First-principles data

r2SCAN+rVV10 predicts that Rb2Nd2PaSe6 (space group C2/m) (remark: 4f levels left out) has a convex hull distance ΔE_hull of 14 meV/atom, a ρ of 5.09 g/cc, a total magnetic moment without the 4f contribution of 1 μB per formula unit and an E_form (SOC) of -1.895 eV per atom.

r²SCAN predicts that Ra2ScNbO6 (space group Fm-3m) has a convex hull distance ΔE_hull of 0.0 meV/atom, a cohesive energy (E_coh) of 6.37 eV per atom, a ρ of 7.87 g/cc and an E_form (SOC) of -3.327 eV per atom.

r2SCAN+rVV10 predicts that CsRb3Ag2As2 (space group Pm) has a convex hull distance ΔE_hull of 5 meV/atom, a cohesive energy (E_coh) of 2.43 eV per atom and a ρ of 4.75 g/cc.

r2SCAN+rVV10 predicts that Rb3Ce2BiTe6 (space group C2/m) has a convex hull distance ΔE_hull of 6 meV/atom, a cohesive energy (E_coh) of 3.74 eV per atom, a ρ of 5.32 g/cc and an E_form (SOC) of -1.318 eV per atom.